DFT results

Formula	Symmetry	Functional	Result
ZnCr2F12	P-1, no. 2	GW (G0W0 from r²SCAN)	energy separation between the spin-up and spin-down valence band maxima 1.77 eV; magnitude of the conduction-band-edge exchange splitting 0.73 eV; Z(VBM) 0.66; renormalisation factor Z at the conduction-band minimum 0.66
BaGaSi	P63/mmc	DFT (r2SCAN)	electron occupation of the 5p subshell per barium atom 6.0; occupied Ba 5p band centre relative to EF -13.78 eV; electron occupation of the 4s subshell per gallium atom 1.1; occupied Ga 4s band centre relative to EF -7.30 eV; electron occupation of the 4p subshell per gallium atom 2.7; occupied Ga 4p band centre relative to EF -3.12 eV
NbVNi	Imma, no. 74	DFT (r2SCAN)	Drude plasma frequency 3.23 eV; r.m.s. Fermi speed 2.28 ×10⁵ m/s; interconnect figure of merit ρλ 11.6 ×10⁻¹⁶ Ω m²; smallest intraband plasma frequency 2.80 eV; highest plasma frequency ωp in any direction 3.59 eV; ρ × λ (best axis) 10.0 ×10⁻¹⁶ Ω m²
Ca2YPtO6	P21/c, no. 14	DFT (r2SCAN)	B0 152 GPa